Simulation summary

Sc3GaN2 (scandium gallium nitride) [P6_3/mmc]
functional: linear response in PBEsol
λ: 0.67

MgZnS2 (magnesium zinc sulfide) [R3m]
functional: r2SCAN
remark: signs depend on the cell's orientation
Pockels tensor component r22: -1.14 pm/V
Pockels tensor component r33: 0.68 pm/V
Pockels tensor component r13: -0.58 pm/V
Pockels tensor component r51: -0.41 pm/V

CaCuGe2 (calcium copper germanide) [Cmcm]
functional: r2SCAN
volume per atom: 19.0 A^3/atom

intermetallic La2Ni4Ga5 [Fmmm]
functional: r2SCAN
formation energy from the elements: -0.54 eV per atom

Ac2SrH4S2 [I4/mmm], T/K = 600
functional: r2SCAN
lattice contribution to the thermal conductivity parallel to a: 4.0 W/mK
κph ∥ b: 4.0 W/mK
phonon thermal conductivity parallel to c: 2.2 W/mK

AgMgVO4 (silver magnesium vanadium oxide) [I-4]
functional: r2SCAN
remark: signs depend on the cell's orientation
electronic contribution to the Pockels coefficient r13: -2.13 pm/V
electronic contribution to the Pockels coefficient r41: 1.37 pm/V
electronic contribution to the Pockels coefficient r51: -1.95 pm/V
electronic contribution to the Pockels coefficient r63: 1.50 pm/V

LaMnPdSi2 (lanthanum manganese palladium silicide) [I-4m2]
functional: r2SCAN with spin–orbit coupling
magnetocrystalline anisotropy constant: -0.36 MJ/m³
magnetocrystalline anisotropy (MCA): -0.20 meV per magnetic atom
μ₀M_spin: 0.51 T

Rb2HfMoN4 (rubidium hafnium molybdenum nitride) [I-4]
functional: r2SCAN
closest Mo–N contact distance: 1.85 Å
closest Hf–N contact distance: 2.03 Å
closest Rb–N contact distance: 3.04 Å

strontium metavanadate [P-31m], holes
functional: HSE06 with spin–orbit coupling
maximum power factor per unit relaxation time (PF/τ) at 300 K: 30 ×10¹⁰ W/(m K² s)
maximum power factor per unit relaxation time (PF/τ) at 600 K: 52 ×10¹⁰ W/(m K² s)
maximum power factor per unit relaxation time (PF/τ) at 900 K: 59 ×10¹⁰ W/(m K² s)

C15 NbCr2 [Fd-3m]
functional: AM05
lowest ω_opt(Γ) (< 0 if imaginary): 195.1 cm-1

(1 1 1)-oriented intermetallic ZrCu2Zn surface [Fm-3m], half a layer of Zn termination above Cu
functional: r2SCAN
isotropic part of the surface stress tensor (positive for tension): 0.4 N/m

Rb2Te3 (rubidium telluride) [Pnma], point defect F(Te), Wyckoff position 4c at (0.24, 0.25, 0.78)
functional: r2SCAN+rVV10 with HSE06 band edges
zero-phonon line energy E_ZPL for capture of an electron by the defect with charge 0: 0.72 eV
reorganization energy for electron capture by the q = 0 defect: 0.35 eV
mean phonon energy of the q → q − 1 electron-capture transition with q = 0: 12 meV
lower bound on the Huang–Rhys factor S for electron capture in charge state 0: 29.4
configuration-coordinate crossing-point barrier for electron capture by the 0 charge state: 0.10 eV
PL peak position for radiative electron capture by the 0 charge state: 0.37 eV

Ag3Zn7Al [P3m1]
functional: r2SCAN
Ag 4d partial density of states at the Fermi level per eV per Ag atom: 0.031
Zn 3d partial density of states at the Fermi level per eV per Zn atom: 0.008
Al 3p partial density of states at the Fermi level per eV per Al atom: 0.32

NaY2AgSe4 (sodium yttrium silver selenide) [P2/m], uniaxial ε_[010] = -3%, ε⊥ = 0
functional: PBEsol
lowest ω_opt(Γ) (< 0 if imaginary): -27.03 cm-1

PdNiGa [P4/nmm]
functional: HSE06
volume per atom: 13.4 A^3/atom

Co9Ge4B2 [I-42m]
functional: PBEsol+DMFT at 600 K with a fixed double counting, paramagnetic
band gap of the paramagnetic state from DMFT: 0.0 eV
DMFT mass enhancement 1/Z: 1.52
DMFT-calculated electronic heat capacity coefficient per f.u.: 56.6 mJ/(mol K²)
maximum root-mean-square z component of the instantaneous local moment in DMFT: 1.42 μ_B
largest dynamically screened local magnetic moment along a single axis in the paramagnetic phase (DMFT): 0.27 μ_B

intermetallic La2CuAu3Zn4 [P-4m2]
functional: r2SCAN
mean La Bader volume: 22.6 Å³
mean Cu Bader volume: 17.2 Å³
mean Au Bader volume: 26.0 Å³
mean Zn Bader volume: 15.2 Å³

KBeSnCl5 (potassium beryllium tin chloride) [C2/c]
functional: r2SCAN+rVV10
mean Bader effective charge QB of K: 0.88 e
mean Bader effective charge QB of Be: 1.73 e
mean Bader effective charge QB of Sn: 1.37 e
mean Bader effective charge QB of Cl: -0.79 e

MgTiPt4Zn2 [P4/mmm]
functional: r2SCAN
absorptive part ε2 of the interband dielectric function averaged from 800 to 2500 nm: 33

tetragonal OsCoSr2O6, neutral point defect Co(Os), 40-atom supercell, elemental reference states
functional: PBEsol
remark: doubtful
defect formation energy: 0.41 eV

Li3AuO3 [P42/mnm], holes
functional: r2SCAN with spin–orbit coupling
thermoelectric power at 600 K and a carrier density of 1e+18 cm⁻³: 759 μV K⁻¹
thermoelectric power at 600 K and a carrier density of 1e+19 cm⁻³: 561 μV K⁻¹
thermoelectric power at 600 K and a carrier density of 1e+20 cm⁻³: 363 μV K⁻¹
thermoelectric power at 600 K and a carrier density of 1e+21 cm⁻³: 172 μV K⁻¹

C20H40Cl2CoN8O6 [P-1]
functional: HSE06
theoretical Eg: 4.60 eV

Sr2BiMnSe5 (strontium bismuth manganese selenide) [Cmc2_1]
functional: r2SCAN+rVV10
Mn local moment: 3.81 μ_B

Cd2GeSiP4 [I-4], point defect Sb(Ge)
functional: HSE06
(+1/0) donor level above the valence band: 1.69 eV
(+1/0) donor level below the conduction band: 0.40 eV
(0/-1) acceptor level above the valence band: 1.76 eV
(0/-1) acceptor level below the conduction band: 0.32 eV

MoTe2 monolayer in contact with Nb (100)
functional: r2SCAN+rVV10
remark: the sheet didn't stay whole
unrelaxed separation energy per unit area: 1.95 J/m2
WF of the contact: 3.65 eV
ΔE_vac on adding the sheet: 0.627 eV

Tl2Pb3USe6 (thallium lead uranium selenide) [C2/m]
functional: r2SCAN+rVV10
Tl 6s orbital occupancy per atom: 1.9
thallium 6s band centre (filled states only, valence band top at zero): -4.33 eV
Tl 6p orbital occupancy per atom: 1.0
Pb 6s orbital occupancy per atom: 1.9
lead 6s band centre (filled states only, valence band top at zero): -7.40 eV
Pb 6p orbital occupancy per atom: 1.6

MnSbSe4 [P2/m]
functional: r2SCAN+rVV10
phonon contribution to the Helmholtz free energy (T = 50 K): 26 meV per atom
phonon contribution to the Helmholtz free energy (T = 100 K): 21 meV per atom
phonon contribution to the Helmholtz free energy (T = 200 K): -1 meV per atom
phonon contribution to the Helmholtz free energy (T = 298 K): -35 meV per atom
phonon contribution to the Helmholtz free energy (T = 600 K): -181 meV per atom
phonon contribution to the Helmholtz free energy (T = 1000 K): -435 meV per atom

RbYTe2 (rubidium yttrium telluride) [P6_3/mmc]
functional: HSE06 with spin–orbit coupling
undoped conductivity σ along lattice vector a divided by scattering time τ at 900 K: 0.00028 ×10¹⁸ per Ω m s

Sc2InAl3N6 (scandium indium aluminum nitride) [Pm]
functional: HSE06
highest Γ-point phonon frequency of the simulation cell: 748.7 cm-1

CsCl-type rhodium aluminide, +1.5% biaxial (001) strain at constant perpendicular cell length
functional: r2SCAN
mean nearest-neighbour (NN) spacing: 2.605 Å
shortest Rh–X distance (X in the first shell): 2.605 Å
longest Rh–neighbour distance in the first coordination sphere: 2.605 Å

intermetallic NbW3Mo6 [P2_1/m]
functional: r2SCAN
volume per atom: 15.9 A^3/atom

MgCdSn2O6 (magnesium cadmium tin oxide) [Pm]
functional: HSE06
remark: doubtful
harmonic mean of the directional hole effective masses: 1.551 m_e